Computed values

cubic perovskite lanthanum aluminate by r²SCAN+rVV10 → cell volume 53.81 Å³, number of formula units Z 1
NbAsP [P4/nmm] by DFT-PBEsol → cell volume 94.84 Å³, number of atoms in the cell 6
NiPt [R-3m] by MEAM (force field) → cell volume (hexagonal axes, 6 atoms) 79.17 Å³
calcium hexafluorotitanate [C2/m] by DFT-PBEsol → cell volume 278.2 Å³, number of atoms in the cell 16
CsMo$_{3}$S$_{3}$ [P6$_{3}$/m] by DFT-r2SCAN → cell volume (14 atoms) 339.6 Å³, volume per atom 24.26 Å³
Sc$_{2}$HfAu [P4/mmm] by MACE-MPA-0 (machine-learned potential) → cell volume 85.36 Å³, number of atoms in the cell 4
Li2In2SSe3 [C2] by MACE-MPA-0 (machine-learned potential) → cell volume 416.0 Å³, number of formula units Z 2
Bi$_{4}$O$_{3}$(BO$_{3}$)$_{2}$ [P2$_{1}$/c] by r²SCAN+rVV10 → cell volume 804.0 Å³, number of atoms in the cell 60
Pd$_{2}$AuTl [Fm-3m] by PET-MAD-S 1.6 (machine-learned potential) → cell volume 278.0 Å³, number of formula units Z 4
bcc potassium by DFT-PBEsol → cell volume 141.7 Å³, number of atoms in the cell 2
HgSnZn$_{2}$Te$_{4}$ [C2/m] by PET-MAD-S 1.6 (machine-learned potential) → cell volume (Z = 2) 427.1 Å³
Ce2NBr [P63/mmc] by DFT-r2SCAN → cell volume 176.9 Å³, number of atoms in the cell 8
PdSbAs [P2$_{1}$3] by DFT-r2SCAN → cell volume (Z = 4) 247.7 Å³
MgNiCo$_{3}$O$_{8}$ [R-3m] by r²SCAN+U → cell volume (hexagonal axes, Z = 3) 405.2 Å³
Cs$_{2}$Os$_{2}$O$_{9}$ [Cm] by DFT-r2SCAN → cell volume 633.4 Å³, number of atoms in the cell 26, volume per atom 24.36 Å³
LaRhGe [Pnma] by DFT-r2SCAN → cell volume 245.0 Å³, number of formula units Z 4
CoPd [P-6m2] by DFT-PBEsol → cell volume 102.0 Å³, number of formula units Z 4
La$_{5}$Cu$_{4}$Al [P4/mmm] by PET-OMat-S (machine-learned potential) → cell volume (10 atoms) 250.0 Å³
Al$_{16}$Ti$_{7}$MoO$_{40}$ [Pmm2] by DFT-HSE06 → cell volume 650.9 Å³, number of atoms in the cell 64
C$_{6}$H$_{4}$Br$_{2}$O$_{2}$Se [Pc] by HSE06+D3 → cell volume (Z = 2) 437.6 Å³, volume per atom 14.59 Å³
Cs$_{4}$TlBi$_{3}$ [Pmm2] by DFT-PBEsol → cell volume (8 atoms) 396.3 Å³, volume per atom 49.54 Å³
gallium bismuthide [Pm-3m] by DFT-PBE → cell volume (2 atoms) 51.56 Å³
Sc$_{3}$B$_{4}$O [R-3m] by DFT-r2SCAN → cell volume (hexagonal axes) 246.2 Å³, number of atoms in the cell 24
Si3CSn2 [P3m1] by DFT-r2SCAN → cell volume (Z = 1) 125.6 Å³
Ni$_{4}$SnSe$_{8}$ [F-43m] by DFT-r2SCAN → cell volume (52 atoms) 1113 Å³
VPd$_{2}$ [Immm] by DFT-HSE06 → cell volume (Z = 2) 83.93 Å³
Ag2BeSiTe4 [I-42m] by HSE06+D3 → cell volume 426.6 Å³, number of formula units Z 2
Ta$_{3}$TiC$_{2}$Si$_{2}$ [P3m1] by HSEsol → cell volume (Z = 1) 105.2 Å³
Cu$_{3}$CrTe$_{2}$S$_{2}$ [Cmm2] by DFT-r2SCAN → cell volume 359.7 Å³, number of formula units Z 2, volume per atom 22.48 Å³
LiNbO3-type zinc metastannate by rigid-ion Morse (force field) → cell volume (hexagonal axes, 30 atoms) 330.9 Å³
Zn4MnTe4Se [I-4] by r²SCAN+rVV10 → cell volume (Z = 2) 549.0 Å³, volume per atom 27.45 Å³
ordered ZrAs$_{1.25}$P$_{0.75}$ [Pm] by DFT-PBEsol → cell volume 212.9 Å³, number of atoms in the cell 12, volume per atom 17.74 Å³